Simulation summary

Calculations on ScGe2 (Cmcm) with r2SCAN yield a unit cell volume (Z = 4) of 220.6 Å³. With PBEsol, we obtain for Na2CuTlF6 (Fm-3m) a unit cell volume of 618.9 Å³ and a number of atoms in the cell of 40.